DFT results

formula, space group, functional, remark, bulk over shear modulus, longitudinal sound speed [km/s], transverse sound speed [km/s], mean sound speed [km/s], Debye temperature [K], minimum lattice thermal conductivity [W/(m K)]
ScGaSi, C2/m, r2SCAN, "metallic, and in good metals electrons carry most of the heat", 1.64, 6.14, 3.56, 3.95, 458, 1.1
Ba₂YInS₅, Cmc2₁, r²SCAN+rVV10, -, 1.73, 4.21, 2.41, 2.67, 267, 0.56
Al₂(HPO₃)₃, P6₃/m, r2SCAN, -, 1.38, 5.44, 3.30, 3.65, 485, 1.3
BiHfTaO6, P-31c, r2SCAN, -, 2.14, 5.21, 2.79, 3.12, 388, 1.0
ScHf₂Zr, Imm2, r2SCAN, "metallic, and in good metals electrons carry most of the heat", 1.62, 4.35, 2.53, 2.80, 294, 0.65
Y₂CuAl₂, C2/m, r2SCAN, "metallic, and in good metals electrons carry most of the heat", 1.73, 5.42, 3.10, 3.44, 367, 0.83
CoNi, R-3m, r2SCAN, "metallic, and in good metals electrons carry most of the heat", 2.07, 6.30, 3.41, 3.81, 516, 1.5
PrMnSi₂, Cmcm, r2SCAN, "metallic, and in good metals electrons carry most of the heat", 1.25, 5.58, 3.48, 3.83, 428, 0.98
Mg2MnHfO6, R3, r²SCAN+U, -, 1.75, 7.49, 4.27, 4.75, 647, 1.9
Mg₃In₂, R3̄m, r2SCAN, "metallic, and in good metals electrons carry most of the heat", 2.33, 4.05, 2.11, 2.36, 246, 0.56
Pt₂AuZn, P4/mmm, r2SCAN, "metallic, and in good metals electrons carry most of the heat", 4.10, 3.87, 1.66, 1.88, 225, 0.65
AlPSe₂S₂, P1, r²SCAN+rVV10, -, 1.59, 3.97, 2.32, 2.57, 265, 0.58
UWB₄, Pbam, r2SCAN, "metallic, and in good metals electrons carry most of the heat", 1.17, 6.51, 4.11, 4.53, 614, 1.7
K₂RuO₃(OH)₂, P2₁2₁2₁, r2SCAN, -, 2.23, 3.98, 2.11, 2.36, 291, 0.79
Mn4Se2S3, C2/m, r2SCAN, "metallic, and in good metals electrons carry most of the heat", 1.87, 4.72, 2.64, 2.94, 328, 0.78
LaHfB4, P6/mmm, r2SCAN, "metallic, and in good metals electrons carry most of the heat", 1.02, 6.98, 4.54, 4.98, 653, 1.7
YPt₃Sn, I4mm, r2SCAN, "metallic, and in good metals electrons carry most of the heat", 2.71, 3.70, 1.84, 2.07, 226, 0.55
Pd5InAl2, I4/mmm, r2SCAN, "metallic, and in good metals electrons carry most of the heat", 3.18, 4.83, 2.27, 2.56, 308, 0.85
KH₂PO₂, C2/c, r2SCAN, -, 2.14, 3.83, 2.06, 2.30, 283, 0.76
CaCo₆As₄, P6̄m2, r2SCAN, "metallic, and in good metals electrons carry most of the heat", 1.62, 5.57, 3.24, 3.60, 452, 1.2
delta1-LiZnPO₄, -, r2SCAN, -, 1.87, 5.45, 3.05, 3.39, 444, 1.2
Ni₂Pt₃Zn, P4/mmm, r2SCAN, "metallic, and in good metals electrons carry most of the heat", 2.48, 4.55, 2.33, 2.61, 327, 0.91
chalcopyrite MgSiP₂, I4̄2d, r2SCAN, -, 2.10, 7.54, 4.07, 4.54, 491, 1.2
NbRuRhGe, I-4m2, r2SCAN, "metallic, and in good metals electrons carry most of the heat", 3.82, 5.61, 2.47, 2.79, 339, 0.98